{"compound": "(10-10)-oriented Sc2MgZn3 surface", "space_group": "P-3m1", "system": "ScZn termination above ScZn and, on the other side, MgZn termination above ScZn", "method": "r2SCAN", "surface energy averaged over both terminations [J/m2]": 1.38, "tensile surface stress averaged over both faces and all in-plane directions [N/m]": 1.1}
{"compound": "AuAgPdSn", "space_group": "Ama2", "method": "r2SCAN", "spectral reflectance at 589 nm [%]": 58.50, "real refractive index (589 nm)": 2.326, "extinction coefficient at 589 nm": 3.370, "extinction coefficient at 193 nm": 1.775}
{"compound": "Zr4RhCu", "space_group": "Cmmm", "method": "PBEsol", "lowest optical phonon frequency at Γ (imaginary shown as negative) [cm⁻¹]": 73.76}
{"compound": "NdGa3(BO3)4", "space_group": "R32", "method": "r2SCAN", "band center of the strongest IR absorption [cm⁻¹]": 1219, "highest infrared intensity among the vibrational modes [km/mol]": 5904, "sum of infrared (IR) band intensities [km/mol]": 17540, "largest ω_LO among the polar modes [cm⁻¹]": 1446}
{"compound": "ZrO2(100) (P42/nmc) (distorted by relaxation)/TiC(100) (Fm-3m)", "method": "r2SCAN+rVV10", "remark": "it rests on a soft mode; an idealized interface; this method failed its lab check", "inverse interface capacitance with both electronic and lattice screening [m²/F]": 1.5, "ΔEOT (relaxed ions) [Å]": 0.5}
{"compound": "Hf3Zr4TaN8", "space_group": "R-3m", "method": "r2SCAN", "density of electronic states at ε_F [per eV per atom]": 0.33}
{"compound": "NiPu2O8", "space_group": "C2/m", "method": "r2SCAN", "volume magnetization μ_0M [T]": 0.35}
{"compound": "huntite-type erbium iron borate", "space_group": "R32", "method": "HSE06", "high-frequency dielectric constant ε_∞": 3.83, "refraction index": 1.96, "Δn": 0.077, "electronic zero-frequency reflectivity R(0)": 0.105, "electronic part of the polarisability (α_el) [Å³ per formula unit]": 23.0}
{"compound": "cuspidine-type Pr4Ga2O9", "method": "r2SCAN shifted to the HSE06 gap", "static index of refraction (electronic only)": 1.88, "high-frequency dielectric constant ε_∞": 3.54, "real refractive index (589 nm)": 1.91, "long-wavelength refractive-index anisotropy": 0.014, "birefringence value (Δn) at λ = 589 nm": 0.015, "Abbe value": 41}
{"compound": "AgNiF3", "space_group": "Cmcm", "method": "HSE06", "calculated band-gap energy [eV]": 3.72}
{"compound": "Y2Pd6Ge", "space_group": "P-3m1", "method": "r2SCAN", "ΔH_f [eV per atom]": -0.83}
{"compound": "SrP", "space_group": "P-62m", "system": "n-type conduction", "method": "r2SCAN with spin–orbit coupling", "remark": "The undoped crystal's own electrons and holes change the coefficient by 10 μV/K or more up to 10¹⁸ per cm³ at 900 K, and the second set's often at heavier doping and lower temperature too. Those values hang on the gap, and on giving electrons and holes the same relaxation time. r2SCAN usually makes a gap too narrow. HSE06 gives these bands a gap of 1.12 eV", "Seebeck coefficient (1e+18 cm⁻³ doping, 300 K) [uV/K]": -416, "Seebeck coefficient (1e+19 cm⁻³ doping, 300 K) [uV/K]": -226, "Seebeck coefficient (1e+20 cm⁻³ doping, 300 K) [uV/K]": -85, "Seebeck coefficient (1e+21 cm⁻³ doping, 300 K) [uV/K]": -44}
{"compound": "KLiIrBr6", "space_group": "P-31c", "method": "r2SCAN+rVV10", "ΔH_f [eV per atom]": -0.94}
{"compound": "CsKNa2Se2", "space_group": "P4mm", "method": "r2SCAN+rVV10", "Bader volume averaged over Cs sites [Å³]": 40.0, "Bader volume averaged over K sites [Å³]": 25.3, "Bader volume averaged over Na sites [Å³]": 10.0, "Bader volume averaged over Se sites [Å³]": 50.0}
{"compound": "LaCuSnSeS2", "space_group": "Cmcm", "method": "HSE06", "calculated band-gap energy [eV]": 1.98}
{"compound": "NaBaY(BO3)2", "space_group": "R-3", "method": "r2SCAN shifted to the HSE06 gap", "n(E ⊥ c) at 589 nm": 1.74, "refractive index along the c axis at 589 nm": 1.69}